r2SCAN+rVV10 predicts that BiSeBr (Pnma) (calculated at 300 K) has a median free path (heat carriers) of 12 nm, a median speed (heat carriers) of 1.3 km/s and a median lifetime (heat carriers) of 9.4 ps.
r2SCAN predicts that LiHgPO4 (P-421m) has a formation energy of -1.94 eV per atom.